Computed values

Crystal; Space group; Theory; Formation energy relative to the convex hull [meV atom⁻¹]; Cohesive energy of the solid [eV per atom]; D(E_F) [per eV per atom]; γ_bare [mJ/(mol K²)]; ρ [g/cm3]
SrCa₂PdN; #123; DFT (r2SCAN); 108; 3.64; 0.42; 5.00; 4.07
BaSr2PdO5; Immm; DFT (r2SCAN); 28; 4.91; 0.12; 2.43; 6.03